LaPd2Si2 (I4/mmm, tetragonal), (1 0 1) surface plane, outermost layer a half layer of La, subsurface Pd
functional: r²SCAN
work function: 2.63 eV

Ti3O (P312, trigonal), (10-10) surface plane, outermost layer Ti6O3, subsurface Ti6O2
functional: r²SCAN
work function: 3.11 eV

CrRh2Te4 (C2/m), (20-1) surface, ending in Te over Rh
functional: r²SCAN
work function: 4.68 eV

LaNiC2 (Amm2, orthorhombic), (0 1 1) surface plane, outermost layer La, subsurface C
functional: r²SCAN
work function: 2.66 eV

U2Co2In (P4/mbm, tetragonal), (1 1 0) surface plane, outermost layer 2 In, subsurface U
functional: r²SCAN
work function: 4.05 eV

Nb3Co (Pm-3n), (210) surface
functional: r²SCAN
work function: 4.04 eV

Ni5Ga2Sb (I4/mmm), (100) surface, 5.6 Å film
functional: r2SCAN+rVV10
work function: 4.72 eV

Sc4TeS2 (Cmcm, orthorhombic), (0 2 3) surface plane
functional: r2SCAN+rVV10
work function: 3.17 eV

LiGe (R-3m, rhombohedral), (11-23) surface plane
functional: r²SCAN
work function: 3.55 eV

YAlSi (P-6m2, hexagonal), (11-22) surface plane
functional: r²SCAN
work function: 4.00 eV

MgIn3 (Pm-3m, cubic), (1 1 0) surface plane, outermost layer a half layer of MgIn, subsurface 2 In
functional: r²SCAN
work function: 3.83 eV

AlCr2Se4 (Fd-3m), (111) surface, ending in half a plane of Cr over Al
functional: r²SCAN
work function: 4.33 eV

MgZrRuRh (F-43m, cubic), (1 1 0) surface plane, film thickness 6.7 Å
functional: r2SCAN+D3(BJ)-ATM
work function: 4.32 eV

Sc2HfNiCu2Al3 (Amm2, orthorhombic), (0 1 0) surface plane, film thickness 6.0 Å
functional: GGA-PBEsol
work function: 3.53 eV

ordered RhIn0.5Al0.5 (P4/mmm, tetragonal), (0 0 1) surface plane
functional: r2SCAN+rVV10
work function: 3.95 eV

Pd5AgSn3 (P63/mcm), (11-20) surface
functional: RPBE
work function: 4.40 eV